Q: What does DFT-PBEsol give for LiCu<sub>2</sub>Ge (Fm-3m, #225)?
A: The softest optical mode frequency at q = 0 (negative if unstable) is 127.2 cm-1, the mean linear thermal expansivity at room temperature is 20.81 ppm/K, the Grüneisen coefficient at a temperature of 300 K is 2.112, the Cp (300 K) is 94.48 J/(mol K) and the standard entropy at 298.15 K is 128.68 J/(mol K).